Simulation summary

Experiment gives undoped Cu2CdSiS4 (orthorhombic, Pmn21) a band gap of 2.45 eV.
Task: estimate the LDA result for Bi substituting for Cu in Cu2CdSiS4 (Pmn21) (12.5% Bi).
Answer: theoretical largest energy gap near the Fermi level 0.601 eV and theoretical E<sub>gap</sub> (HOMO-LUMO) 0.601 eV

Task: estimate the HISS result for Ga<sub>5</sub>AlP<sub>6</sub> (Pmm2, #25).
Answer: theoretical largest energy gap near the Fermi level 2.556 eV and theoretical E<sub>gap</sub> (HOMO-LUMO) 2.556 eV

Q: What does mBJ give for FrAuSe (Cmcm, #63)?
A: The theoretical largest energy gap near the Fermi level is 2.448 eV and the theoretical E<sub>gap</sub> (HOMO-LUMO) is 2.448 eV.

Q: What does evGW0@PBEsol give for a neutral selenium antisite on the tellurium site (SeTe) in Al<sub>2</sub>TeSe<sub>4</sub> (I4/m, #87) (supercell size: 28 atoms)?
A: The theoretical largest energy gap near the Fermi level is 2.339 eV and the theoretical E<sub>gap</sub> (HOMO-LUMO) is 2.339 eV.